## tetragonal LiTiO$_{2}$ (P$\bar{4}$m2, no. 115)
r²SCAN results
cell volume V: 287.7 Å³
number of formula units Z: 8

## Cu3AsS4 (P-43m)
DFT-LDA results
cell volume V: 140.1 Å³
number of formula units Z: 1

## FeNiB (Ima2)
GGA-PBEsol results
cell volume V: 104.4 Å³
number of formula units Z: 4

## orthorhombic TiMo$_{2}$B$_{4}$ (Immm, no. 71)
DFT-LDA results
cell volume V: 128.6 Å³
number of atoms in the cell: 14

## tetragonal LiLa$_{5}$Te$_{8}$ (I$\bar{4}$, no. 82)
r2SCAN+rVV10 results
cell volume V: 894.6 Å³
number of atoms in the cell: 28

## Rh3PbGe2 (P21/c)
r²SCAN results
cell volume V (24 atoms): 401.8 Å³

## monoclinic Y$_{3}$In$_{5}$S$_{12}$ (P2$_{1}$/m, no. 11)
r²SCAN results
cell volume V: 903.2 Å³
number of formula units Z: 2
volume per atom: 22.58 Å³

## monoclinic Sr$_{2}$Au$_{2}$Ga (C2/m, no. 12)
r²SCAN results
cell volume V: 527.4 Å³
number of atoms in the cell: 20

## tetragonal Ti$_{2}$TaGe$_{2}$ (P4/mbm, no. 127)
PET-OMAD-S (machine-learned potential) results
cell volume V (10 atoms): 156.7 Å³

## orthorhombic FrCuUTe$_{3}$ (Cmcm, no. 63)
r2SCAN+rVV10 results
cell volume V (Z = 4): 853.4 Å³

## orthorhombic Ni$_{3}$Sn$_{2}$Sb (Cmcm, no. 63)
r²SCAN results
cell volume V: 407.5 Å³
number of atoms in the cell: 24

## gamma′-Cu$_{3}$Al
GGA-PBE results
cell volume V (Z = 2): 100.3 Å³

## cubic Al$_{3}$BN$_{4}$ (P$\bar{4}$3m, no. 215)
PET-MAD-S 1.6 (machine-learned potential) results
cell volume V: 73.47 Å³
number of formula units Z: 1

## Ir2GeSi2 (I4/mmm)
MACE-MPA-0 (machine-learned potential) results
cell volume V (Z = 2): 159.1 Å³
volume per atom: 15.91 Å³

## rhombohedral Hf$_{2}$V$_{3}$Mo$_{2}$ (R$\bar{3}$m, no. 166)
r²SCAN results
cell volume V (hexagonal axes, 21 atoms): 338.0 Å³
volume per atom: 16.09 Å³

## hexagonal Sc$_{2}$Co$_{3}$Si (P6$_{3}$/mmc, no. 194)
GGA-PBE results
cell volume V: 163.1 Å³
number of formula units Z: 2
volume per atom: 13.59 Å³